Calculated properties

- orthorhombic CaGaO4B in #37, F_O center, site 8d at 0.15 0.37 0.73, in the growth that favours it most: r²SCAN with HSE06 band edges (remark: further charges may be stable) formation energy at the VBM for charge state +1 -2.16 eV, formation energy at the VBM for charge state -1 6.89 eV
- orthorhombic Ga3LaSrO7 in #35, La_Sr center, in the growth that favours it most: r²SCAN with HSE06 band edges formation energy at the VBM for charge state +1 -3.74 eV, formation energy at the VBM for charge state -1 5.69 eV